| formula | space group | expt. | theory | result |
|---|---|---|---|---|
| MgGe₂O₅ | P1̄, triclinic | - | DFT-r2SCAN | electronic permittivity 3.54; ionic permittivity 8.33; refractive index 1.88; birefringence 0.063; reflectance below the gap 0.094; electronic polarisability 8.87 Å³ per formula unit |
| HgTe | Pnma, orthorhombic | HgTe (F-43m): bulk modulus = 43.7 GPa (single crystal, 290 K, from measured single-crystal stiffnesses); HgTe (phase not stated): pressure slope of the gap = 80 meV/GPa (1.7 K, negative (inverted) Gamma6-Gamma8 gap, p-type, quantum oscillations under pressure) | r2SCAN+rVV10 | gap slope with pressure -118 meV/GPa; theoretical gap slope with log volume 2.38 eV; theoretical least direct gap slope with log volume -0.31 eV; hydrostatic bulk modulus 20.2 GPa |